Computed values

β-tin-type indium(III) antimonide in I-4m2, no. 119; PET-MAD-S 1.6 (machine-learned potential); conventional cell volume (Z = 2) 110.2 Å³
MnRhF6 in R-3, no. 148; PET-OMat-S (machine-learned potential) (remark: not the ground state); unit-cell volume (hexagonal axes, 24 atoms) 329.0 Å³
Ba3SiO5 in P-43m; PBEsol; volume of the unit cell 161.5 Å³; number of atoms in the cell 9
YCo2 in P6/mmm; r2SCAN; unit cell volume (Z = 1) 52.74 Å³
CdPtSn2O6 in Cmmm, no. 65; HSE06; unit cell volume (20 atoms) 250.0 Å³
CeIr2B2 in Fddd, no. 70; r2SCAN; cell volume 602.4 Å³; number of atoms in the cell 40
chalcopyrite ZnGeSb2 in I-42d; LDA; conventional cell volume 441.0 Å³; number of formula units Z 4
zinc-blende AlP in F-43m; PBE; cell volume 167.0 Å³; number of formula units Z 4
Ti4N3 in Cmmm, no. 65; HSE06; cell volume V 147.7 Å³; number of formula units Z 2; volume per atom 10.55 Å³
cadmium germanium arsenide in P-4m2, no. 115; PBEsol; cell volume 100.9 Å³; number of atoms in the cell 4
MoFe3 in P4/mmm, no. 123; r2SCAN; conventional cell volume (4 atoms) 50.44 Å³; volume per atom 12.61 Å³
α-ThSi2-type calcium disilicide; r2SCAN; cell volume 245.4 Å³; number of atoms in the cell 12